MgAg2SiS4 (I-4) by hybrid DFT (HSE06) -> volume 21.8 Å³/atom
Mg2GdCu (I4/mmm) by DFT (r2SCAN) -> volume 20.6 Å³/atom